Computed values

m-zirconium oxide by PBE -> unit-cell volume (12 atoms) 144.3 Å³
rhombohedral P<sub>4</sub>Te<sub>3</sub> (space group R-3m) by LDA -> cell volume (hexagonal axes) 455.0 Å³, number of atoms in the cell 21, volume per atom 21.67 Å³
orthorhombic Ag<sub>3</sub>Al<sub>2</sub>Rb (space group Cmcm) by BEEF-vdW -> volume of the conventional unit cell (Z = 4) 585.1 Å³
SnCSi (space group Pm) by PBE -> conventional cell volume 216.7 Å³, number of formula units Z 4, volume per atom 18.05 Å³
TiFeP (space group P-62m) by r²SCAN -> unit cell volume 112.4 Å³, number of formula units Z 3, volume per atom 12.49 Å³
trigonal Hf<sub>3</sub>I<sub>4</sub>P<sub>4</sub>Zr (space group P3m1) by MACE-MPA-0+D3(BJ) (machine-learned potential) -> unit cell volume 336.9 Å³, number of atoms in the cell 12
orthorhombic Al<sub>3</sub>InSb<sub>4</sub> (space group Pmm2) by SevenNet-l3i5 (machine-learned potential) -> conventional cell volume 253.5 Å³, number of atoms in the cell 8
NbAl2Mn3 (space group P4/mmm) by HISS -> volume of the conventional unit cell 99.72 Å³, number of atoms in the cell 6, volume per atom 16.62 Å³
hexagonal CNa<sub>6</sub>Te (space group P-6m2) by LDA -> conventional cell volume (Z = 1) 187.6 Å³
orthorhombic Dy<sub>4</sub>GaS<sub>9</sub>Sb (space group Aea2) by revPBE+D3 -> conventional cell volume 2496 Å³, number of atoms in the cell 120
tetragonal As<sub>2</sub>InZn<sub>2</sub> (space group I4/mmm) by r²SCAN -> volume of the unit cell (Z = 2) 214.7 Å³
AgBiSe2 (space group R3m) by HSE06 -> volume of the conventional unit cell (hexagonal axes) 374.1 Å³, number of atoms in the cell 12